| crystal | space group | theory | remark | result |
|---|---|---|---|---|
| Sc2FeRh4AlB2 | P4/mmm | r²SCAN | - | total spin moment 2.31 μB per formula unit |
| PbIn$_2$S$_4$ | C2/m, #12 | r²SCAN | - | magnetic moment 0.00 μB per formula unit |
| cubic BaZrO3 | Pm-3m | r²SCAN | - | magnetic moment per formula unit 0.00 μB |
| Li3As | P63/mmc | r2SCANh | - | total spin moment per formula unit 0.00 μB |
| Mg$_8$Hg$_7$GeSi$_{16}$As$_{32}$ | I$\bar{4}$, #82 | r2SCANh | - | total spin moment 0.00 μB/formula unit |
| Co$_2$F$_7$ | C2/c, #15 | r2SCAN+U | - | magnetic moment 0.00 μB/formula unit |
| Ge3Sb4O12 | R3 | GGA-PBE | - | magnetic moment 0.00 μB per formula unit |
| MgZn$_5$As$_4$ | I4$_1$cd, #110 | r2SCAN+rVV10 | - | magnetic moment 0.00 μB/formula unit |
| PbZn$_{15}$Si$_8$O$_{32}$ | P1, #1 | r2SCANh | - | net magnetic moment per formula unit 0.00 μB |
| hexagonal WSi2 | P6222 | HSE | - | total spin moment 0.00 μB per formula unit |
| Li$_2$HfO$_3$ | C2/m, #12 | GGA-PBE | - | net magnetic moment per formula unit 0.00 μB |
| CsCaInS$_3$ | Pnma, #62 | vdW-DF3-opt2 | - | net moment per formula unit 0.00 μB |
| Ag2V2O7 | C2/c | r2SCAN+U | - | magnetic moment per formula unit 0.00 μB |
| CsGdHgSe3 | Cmcm | rVV10 | in its own antiferromagnetic order | total spin moment per formula unit 0.00 μB |
| La$_2$PtO$_4$ | I4/mmm, #139 | r²SCAN | - | total spin moment 0.00 μB/formula unit |
| LaRu | Pm-3m | r2SCAN+rVV10 | - | magnetic moment 0.00 μB per formula unit |
| Ti$_3$SiC$_2$ | P6$_3$/mmc, #194 | vdW-DF2 | - | net magnetic moment per formula unit 0.00 μB |
| GaCl$_2$F | P$\bar{1}$, #2 | r2SCAN+rVV10 | - | total spin moment 0.00 μB/formula unit |
| Rb$_3$Cr$_3$SeS$_5$ | Cm, #8 | r²SCAN | another spin order may be lower | magnetic moment 9.0 μB/formula unit |
| ThZrSe6 | Pm | HSE06+D3 | - | magnetic moment 0.00 μB per formula unit |
| NiTa2O6 | P42/mnm | GGA-PBE | - | total magnetic moment 0.00 μB/formula unit |
| Fe$_7$Si$_4$ | P$\bar{6}$m2, #187 | DFT-LDA | another spin order may be lower | magnetic moment 9.60 μB/formula unit |
| Li$_6$Hg$_2$S$_5$ | C2/m, #12 | r²SCAN | - | magnetic moment 0.00 μB per formula unit |
| ScIr$_2$Si$_2$ | I4/mmm, #139 | r²SCAN | - | magnetic moment per formula unit 0.00 μB |
| Ni2VGa | Fm-3m | LAK | - | net moment 0.00 μB per formula unit |
| KTiF$_2$Br$_2$ | P4/mmm, #123 | GGA-PBEsol | another spin order may be lower | magnetic moment 1.00 μB per formula unit |
| Cs$_4$IrO$_6$ | R$\bar{3}$c, #167 | r²SCAN | - | magnetic moment 1.00 μB/formula unit |
| LiMnCl$_6$ | C2/m, #12 | HISS | another spin order may be lower | net magnetic moment 2.0 μB per formula unit |
| BaCaMn4Bi4 | Pm | HSE | not the ground state; doubtful: it relaxed to a cell whose proportions differ from the given one's by over 8% | magnetic moment per formula unit 19.79 μB |
| RaBaSrPbTe$_4$ | Pmma, #51 | r2SCAN+rVV10 | - | total spin moment per formula unit 0.00 μB |
| BiCrO3 | C2 | r2SCAN+U | - | magnetic moment 2.5 μB/formula unit |
| Fr4Mn3F10 | I4/mmm | r2SCAN+U | - | total magnetic moment 0.00 μB/formula unit |